Compound & Space group & Theory & Result \\
\hline
MnFe₃Nb₈O₂₄ & P1 & r2SCAN+U & unit cell volume 418.3 Å³; number of formula units Z 1 \\
Cd₂Pt₃Si & R3̄m & r²SCAN & unit cell volume (hexagonal axes, Z = 3) 300.7 Å³ \\
AlB₃N₂P₂ & Imm2 & PBE+D3(BJ) & cell volume 224.7 Å³; number of atoms in the cell 16 \\
Y₂Hf₂GeSi & P4mm & DFT-LDA & conventional cell volume 127.8 Å³; number of formula units Z 1 \\
Sb₂Te₃ (antimony tritelluride) & I4₁md & GGA-PBEsol & conventional cell volume 670.9 Å³; number of atoms in the cell 20 \\
Sc2BC2 & I4/mmm & MACE-MPA-0 (machine-learned potential) & volume of the unit cell (Z = 2) 116.7 Å³; volume per atom 11.67 Å³ \\
AgCuSn & I4/mmm & PET-OMAD-S (machine-learned potential) & volume of the unit cell (12 atoms) 212.7 Å³ \\
CaMg₃Rh₄N₄ & I4/mmm & HSEsol & unit cell volume (Z = 2) 310.1 Å³ \\